Computed values

Task: estimate the r2SCAN result for Ba2Pt5Ge4 in Cmce, orthorhombic.
Answer: plasma frequency 2.48 eV, rms Fermi velocity 3.59 ×10⁵ m/s, resistivity times mean free path 30.9 ×10⁻¹⁶ Ω m², lowest plasma frequency 2.18 eV, highest plasma frequency 2.88 eV and resistivity times mean free path along best axis 23.2 ×10⁻¹⁶ Ω m²

Q: What does r2SCAN give for SrRh2B2 in I4/mmm, tetragonal?
A: The mean Bader charge (Sr) is 1.43 e, the mean Bader charge (Rh) is -0.49 e and the mean Bader charge (B) is -0.22 e.

Q: What does r2SCAN give for BeMnSe2 in I-42d, tetragonal?
A: The energy above hull is 30 meV/atom, the cohesive energy is 3.93 eV/atom and the density is 4.45 g/cm³.

Task: estimate the r²SCAN+U shifted to the HSE06 gap result for CoSn2V3(PO4)6 in P1, triclinic.
Answer: calculated onset above band gap 0.35 eV, onset of direct absorption at 10 per μm 3.54 eV, direct absorption at 589 nm 0.00 per μm and efficiency of an ideal solar cell 0.5 μm thick by direct absorption 11.0 %

Q: What does PBE0 give for chalcopyrite zinc tin diphosphide in I-42d, tetragonal?
A: The calculated least direct gap is 2.32 eV.
When it is measured, the band gap is 1.45 eV (chalcopyrite).

Q: What does r2SCAN give for rhombohedral calcium monouranate?
A: The static dielectric constant is 18.

Q: What does SevenNet-0 (machine-learned potential) give for Pb2Mg3S4Se in R3m?
A: The formation energy is -1.0 eV per atom.

Task: estimate the HSE06 result for YCuS2 in C2/m, monoclinic (in the YCuSe2 lattice).
Answer: calculated smallest direct gap 2.830 eV, shear modulus (Hill average) 27.63 GPa, Young's modulus (Hill average) 65.17 GPa, Poisson's ratio (Hill average) 0.179, longitudinal speed of sound in a polycrystal 4.300 km/s and transverse speed of sound in a polycrystal 2.688 km/s

Task: estimate the r2SCAN result for Nb3TaMo4 in P4/mmm (remark: without LO-TO splitting).
Answer: highest zone-center phonon frequency 259 cm⁻¹

Task: estimate the r2SCAN result for HfZrFeCu in F-43m.
Answer: calculated band gap with spin-orbit coupling 0.00 eV

Task: estimate the r²SCAN+rVV10 result for Cs2ZrBr4F2 in C2/m.
Answer: mean Bader charge (Cs) 0.87 e, mean Bader charge (Zr) 2.52 e, mean Bader charge (Br) -0.69 e and mean Bader charge (F) -0.76 e

Task: estimate the r2SCAN result for RhIrGaAl in P4mm, tetragonal.
Answer: plasma frequency 4.63 eV, rms Fermi velocity 6.10 ×10⁵ m/s, resistivity times mean free path 18.2 ×10⁻¹⁶ Ω m², lowest plasma frequency 4.30 eV, highest plasma frequency 4.79 eV and resistivity times mean free path along best axis 17.1 ×10⁻¹⁶ Ω m²

Task: estimate the r²SCAN+U result for ZnMnO2 in I-42d, tetragonal.
Answer: calculated band gap 1.2 eV

Q: What does r2SCAN give for BaCu2In in P63/mmc, hexagonal?
A: The quadrupole coupling size (Cu) is 32.5 MHz, the highest NQR line (Cu) is 16.3 MHz, the field gradient Vzz (In) is 13.1 ×10²¹ V/m², the field gradient's asymmetry (In) is 0.00, the quadrupole coupling size (In) is 245 MHz and the highest NQR line (In) is 40.8 MHz.

Task: estimate the r²SCAN+rVV10 result for P63/mmc Ti2AlC(0001) on C2/m ZnV2O6(10-1) (remark: this method failed a lab check: work of separation).
Answer: work of separation 5.50 J/m²

Q: What does r2SCAN give for ZrTa2AlC2 in P63/mmc, hexagonal (remark: metallic, and in good metals electrons carry most of the heat)?
A: The electronic thermal conductivity by Wiedemann Franz at 300 K is 38 W/(m K), the bulk over shear modulus is 1.41, the longitudinal sound speed is 6.37 km/s, the transverse sound speed is 3.85 km/s, the mean sound speed is 4.26 km/s, the Debye temperature is 527 K and the minimum lattice thermal conductivity is 1.4 W/(m K).

Q: What does r2SCAN give for PdGa6 in Cmcm, orthorhombic?
A: The mean Bader basin volume (Pd) is 19.3 Å³ and the mean Bader basin volume (Ga) is 17.3 Å³.

Q: What does r²SCAN+rVV10 give for Cu3SbTe4 in I-42m, tetragonal?
A: The states at the Fermi level per eV per atom of its element (Cu 3d) is 0.14, the states at the Fermi level per eV per atom of its element (Sb 5s) is 0.13, the states at the Fermi level per eV per atom of its element (Sb 5p) is 0.060, the states at the Fermi level per eV per atom of its element (Te 5s) is 0.008 and the states at the Fermi level per eV per atom of its element (Te 5p) is 0.33.

Q: What does r2SCAN give for Cs2Rb2BeAsP in R3m, rhombohedral?
A: The volume is 40 Å³ per atom.

Q: What does r²SCAN+rVV10 give for CsLuPo2 in R-3m, rhombohedral?
A: The volume is 40 Å³ per atom.

Q: What does r²SCAN+rVV10 give for the (100) surface of InTe2Se in P21/m (ending in TeSe over Te)?
A: The work function is 5.2 eV.

Q: What does r²SCAN+rVV10 give for Rb2AgNbS4 in Fddd, orthorhombic?
A: The mean on site force constant (Rb) is 26 N/m, the mean on site force constant (Ag) is 69 N/m, the mean on site force constant (Nb) is 414 N/m and the mean on site force constant (S) is 128 N/m.

Q: What does r2SCAN give for CaMg4Si2 in P42/mnm?
A: The absorption of a small sphere in water (400 to 700 nm) is 12 μm²/μm³ and the absorption of a small sphere in water (700 to 1350 nm) is 4.4 μm²/μm³.

Q: What does PET-OMat-S (machine-learned potential) give for K2Ga2GeO6 in C2/m (at 9 GPa)?
A: The lowest optical phonon at the zone centre (negative if imaginary) is 116.2 cm⁻¹.

Task: estimate the r²SCAN+rVV10 result for DyAgTe2 in P-421m, tetragonal (remark: 4f levels left out).
Answer: calculated least direct gap 1.09 eV, calculated band gap with spin-orbit coupling 0.98 eV and calculated least direct gap with spin-orbit coupling 1.02 eV

Task: estimate the r2SCAN result for zinc monosulfide (ZnS) in P42/mnm, tetragonal (partner: Ag(001)).
Answer: work of adhesion to Ag(001) by r2SCAN 0.44 J/m², wetting ratio with Ag(001) by r2SCAN 0.22 and energy of the interface with Ag(001) by r2SCAN 0.91 J/m²

Q: What does r²SCAN+U give for ZnFeO(PO4) in Cc, monoclinic?
A: The field gradient Vzz (P) is 1.69 ×10²¹ V/m² and the field gradient's asymmetry (P) is 0.41.

Q: What does r²SCAN+U give for Ca2LaMoO6 in P-1?
A: The bulk modulus is 122 GPa.

Task: estimate the r2SCAN result for SrPd5P2 in Immm, orthorhombic.
Answer: states at the Fermi level per eV per atom of its element (Sr 4d) 0.44, states at the Fermi level per eV per atom of its element (Pd 4d) 0.53 and states at the Fermi level per eV per atom of its element (P 3p) 0.79

Task: estimate the HSE06 result for LiTl(BF4)2 in R-3, rhombohedral.
Answer: calculated band gap 7.2 eV

Task: estimate the r2SCAN result for a random alloy of Ba2YRu0.75Ir0.25O6 in Fm-3m.
Answer: mean sizes of spin moments in atomic spheres (Ir) 0.82 μB, mean sizes of spin moments in atomic spheres (Ru) 1.55 μB and mean sizes of spin moments in atomic spheres (O) 0.10 μB

Q: What does r²SCAN+rVV10 give for Cs2TcIBr5 in I4mm, tetragonal?
A: The Neel temperature is 20 K, the mean field temperature is 29 K, the Curie Weiss temperature is -50 K, the magnon bandwidth is 6.8 meV, the fastest magnon speed is 5.5 km/s and the slowest magnon speed is 2.7 km/s.